Computed values

triclinic LiIBr5 [P-1, no. 2]; r²SCAN+rVV10; E_hull 60 meV/atom; energy of cohesion 1.96 eV atom⁻¹; ρ_calc 3.91 g/cm³; DFT+SOC formation energy -0.460 eV atom⁻¹
triclinic NH4Zn4(NH3)(PO4)3 [P-1, no. 2]; DFT (r2SCAN); E_hull 0.0 meV/atom; energy of cohesion 4.34 eV atom⁻¹; ρ_calc 3.11 g/cm³
monoclinic CsYCuBr5 [C2/c, no. 15]; r²SCAN+rVV10; E_hull 70 meV/atom; energy of cohesion 3.73 eV atom⁻¹; ρ_calc 4.15 g/cm³
trigonal KBaVF6 [P3m1, no. 156]; r²SCAN+U; E_hull 0.0 meV/atom; ρ_calc 4.40 g/cm³